Computed values

LaRu2As2 (I4/mmm) / r²SCAN / highest phonon frequency: 281 cm-1 / mean phonon frequency: 162 cm-1 / Debye temperature of the mean phonon frequency: 312 K / widest phonon gap: 31 cm-1 / zero point energy: 30.2 meV/atom / isochoric specific heat at 298 K: 0.239 J/(g K)
PdV2S6 (C2/m), spin-orbit: if heavy / r2SCAN with the coupling to phonons / Sommerfeld coefficient γ in r2SCAN, with any correction for spin-orbit coupling: 3.71 mJ/(mol K²)
Mg(VO)2(PO4)2 (P21/c) / r2SCAN+U shifted to the HSE06 gap / refractive index at long wavelengths: 1.85 / electronic permittivity: 3.42 / refractive index at 589 nm: 1.89 / birefringence at long wavelengths: 0.217 / birefringence at 589 nm: 0.243 / Abbe number: 29
BaRhIn (P21/c) / r²SCAN / resistivity times mean free path along worst axis: 51.8 ×10⁻¹⁶ Ω m²
BaAu (Fm-3m) / r²SCAN / states at Fermi level with spin-orbit coupling: 0.65 per eV per atom
Ni5Pt7 (Pm) / HSE06 / computed band gap: 0.00 eV
Ir3Zn7 (C2/m) / r²SCAN / elastic constant (C44): 89.0 GPa / elastic constant (C55): 40.6 GPa / elastic constant (C66): 91.2 GPa / elastic constant (C15): 20.6 GPa / elastic constant (C25): -11.4 GPa / elastic constant (C35): -20.3 GPa
2H-MoS2 (P63/mmc), interstitial Al / DD-RSH-CAM (remark: further charges may be stable) / transition level above valence band (+3/+2): 0.11 eV / transition level below conduction band (+3/+2): 1.36 eV / transition level above valence band (+2/+1): 0.42 eV / transition level below conduction band (+2/+1): 1.06 eV / transition level above valence band (+1/0): 1.38 eV / transition level below conduction band (+1/0): 0.09 eV
h-boron nitride (P63/mmc), vacancy–vacancy complex (VB–VN) / HSE06 (remark: the host may rearrange around v_B–v_N(-2); v_B(-3) may not be converged; v_B can rearrange into a lower defect) / binding energy (positive if they attract) (Fermi level at the conduction band's bottom): 3.61 eV
ZnBeSi2N4 (I-4) / r²SCAN / isochoric specific heat at 298 K: 0.612 J/(g K)
ZrS2 on MoSSe / HSE06 with r2SCAN's spin-orbit shift / computed lower sheet's gap: 1.94 eV / computed upper sheet's gap: 1.98 eV
KHBr2 (I4/mcm) / r²SCAN / lowest optical phonon at the zone centre (negative if imaginary): 39.21 cm⁻¹ / mean electronic relative permittivity: 2.783 / long-wavelength refractive index (mean over directions): 1.668 / birefringence (extraordinary less ordinary index): -0.181
Sc5Mg4Ag (P4/mmm) / r²SCAN / log moment slope with log volume: 1.94 / hydrostatic bulk modulus: 56.1 GPa
RuPt3Ni4Ge4 (P3m1) / PET-OMat-S (machine-learned potential) (remark: doubtful: it relaxed to a cell whose proportions differ from the given one's by over 8%) / shear modulus (Hill average): 26.76 GPa / Young's modulus (Hill average): 75.20 GPa / elastic constant C11: 244.4 GPa / elastic constant C12: 176.1 GPa / elastic constant C13: 130.4 GPa / elastic constant C33: 109.1 GPa
C4H14N2O7S2Zn (P-1) / r2SCAN+rVV10 / mean electron mass: 3.30 m_e
BiOBr/ZrSeS vdW heterojunction / r2SCAN+rVV10 with HSE06 band edges (remark: this method failed a lab check: barrier for holes) / hole barrier from the lower sheet into the upper: 1.66 eV
Mg4IrPdSi2 (P-6m2) / r²SCAN / thermal pressure at 300 K (a): 3.8 MPa/K / thermal pressure at 300 K (b): 3.8 MPa/K / thermal pressure at 300 K (c): 2.9 MPa/K
Sc2GaAl2N5 (R3m) / PBEsol / lowest optical phonon at the zone centre (negative if imaginary): 112.7 cm⁻¹ / mean electronic relative permittivity: 8.338 / long-wavelength refractive index (mean over directions): 2.888
MgBeBN (P63/mmc) / phonons alone in r2SCAN, at 300 K / mean free path of electrons at 300 K in r2SCAN, with any correction for spin-orbit coupling: 11.0 nm / phonon-limited resistivity at 300 K: 47.82 μΩ cm
Pd2Se3 (Pbcn), (211) surface / r2SCAN+rVV10 (remark: perhaps lowered by a distortion) / surface energy: 0.74 J/m2
AgMgI3 (P-31m) / r2SCAN+rVV10 / field gradient Vzz (Ag): 14.5 ×10²¹ V/m² / field gradient's asymmetry (Ag): 0.00 / field gradient Vzz (Mg): -0.027 ×10²¹ V/m² / field gradient's asymmetry (Mg): 0.00 / quadrupole coupling size (Mg): 0.132 MHz / highest NQR line (Mg): 0.040 MHz
Mg8NiAu2 (C2/m) / r²SCAN / interband ε2 (3 eV): 7.6 / interband ε2 (5 eV): 2.4
barium diselenite (BaSe2O5) (P21/c), free carriers (electrons) / r2SCAN + spin-orbit coupling / Seebeck coefficient at 300 K (doping 1e+18 per cm³): -683 μV/K / Seebeck coefficient at 300 K (doping 1e+19 per cm³): -485 μV/K / Seebeck coefficient at 300 K (doping 1e+20 per cm³): -286 μV/K / Seebeck coefficient at 300 K (doping 1e+21 per cm³): -95 μV/K
WNiP2 (P63/mmc), free carriers (electrons) / HSE06 + spin-orbit coupling / Seebeck coefficient at 600 K (doping 1e+21 per cm³): -7 μV/K